DFT results

At the DFT-r2SCAN level, cubic TiCoRhZn (F4̄3m, No. 216) shows a n(Ti 3d) per atom summed over filled states of 2.9, a band center ε_3d − E_F of occupied Ti states of -2.41 eV, a n(Co 3d) per atom summed over filled states of 8.0, a band center ε_3d − E_F of occupied Co states of -1.75 eV, a n(Rh 4d) per atom summed over filled states of 8.5 and a band center ε_4d − E_F of occupied Rh states of -3.10 eV.